At the DFT (r2SCAN) level, orthorhombic FeScP (Pnma) shows a formation energy of -1.07 eV/atom.

At the DFT-PBE level, calcite-type VBO3 (R-3c) shows a formation energy of -2.30 eV/atom.

At the r2SCAN+rVV10 level, NaLiSe (Pnma) shows a formation energy of -1.36 eV/atom.

According to hybrid DFT (HSE06), tetragonal GaBeBO<sub>4</sub> (I-4) has a formation energy of -2.41 eV/atom.